Simulation summary

WP2 in C2/m by anisotropic Eliashberg theory in PBEsol -> anisotropic Eliashberg T_c 0.1 K